{"formula": "Ge2 S1 Se1 Sn2 Te2", "sg": "Pm", "xc": "rev-vdW-DF2", "conventional cell volume [Å³]": 218.1, "number of formula units Z": 1}
{"formula": "RuIr2Si2", "sg": "P-3m1", "xc": "optB88-vdW", "cell volume V [Å³]": 72.86, "number of atoms in the cell": 5}
{"formula": "CsCu2I3", "sg": "Cmcm", "xc": "PBE+D3", "conventional cell volume (Z = 4) [Å³]": 845.8, "volume per atom [Å³]": 35.24}
{"formula": "half-Heusler TaFeSb", "sg": "F-43m", "xc": "PET-OMat-S (machine-learned potential)", "unit cell volume (Z = 4) [Å³]": 211.0}
{"formula": "TiFe", "sg": "Pm-3m", "xc": "PBEsol", "unit cell volume (Z = 1) [Å³]": 24.70}
{"formula": "O8 Ti3 Zr1", "sg": "C222", "xc": "PBE", "volume of the unit cell [Å³]": 298.1, "number of formula units Z": 2, "volume per atom [Å³]": 12.42}
{"formula": "Cu1 O3 Zn2", "sg": "C2", "xc": "PBE", "remark": "doubtful", "volume of the unit cell (24 atoms) [Å³]": 292.1}
{"formula": "ordered Mg₀.₇₅Zn₀.₂₅Sc₂Se₄", "sg": "P-4m2", "xc": "r2SCAN+rVV10", "cell volume V (28 atoms) [Å³]": 681.8}
{"formula": "Cu2B3N3I2", "sg": "P321", "xc": "r2SCAN+rVV10", "unit-cell volume [Å³]": 171.5, "number of formula units Z": 1}
{"formula": "K1 Sb1 Sn1 Sr3", "sg": "Pmc2₁", "xc": "r2SCAN+rVV10", "cell volume V [Å³]": 451.4, "number of atoms in the cell": 12, "volume per atom [Å³]": 37.62}
{"formula": "Si4 Ta1 Ti1", "sg": "Amm2", "xc": "PET-OMAD-S (machine-learned potential)", "unit cell volume [Å³]": 170.7, "number of atoms in the cell": 12, "volume per atom [Å³]": 14.22}
{"formula": "Au1 Bi1 O6 Sr2", "sg": "C2/m", "xc": "r2SCAN", "cell volume V (20 atoms) [Å³]": 302.6}